Compound	Space group	Method	Bulk over shear modulus	Longitudinal sound speed [km/s]	Transverse sound speed [km/s]	Mean sound speed [km/s]	Debye temperature [K]	Minimum lattice thermal conductivity [W/(m K)]
Pr<sub>2</sub>NiO<sub>4</sub>	I4/mmm	r²SCAN+U	2.01	6.18	3.38	3.77	475	1.3